DFT results

| compound | symmetry | system | theory | highest power factor normalised by the relaxation time at room temperature [×10¹⁰ W/(m K² s)] | highest power factor normalised by the relaxation time at 600 K [×10¹⁰ W/(m K² s)] | highest power factor normalised by the relaxation time at 900 K [×10¹⁰ W/(m K² s)] |
|---|---|---|---|---|---|---|
| monoclinic germanium monophosphide | No. 12 | conduction-band electrons | HSE06 + spin-orbit coupling | 17 | 56 | 100 |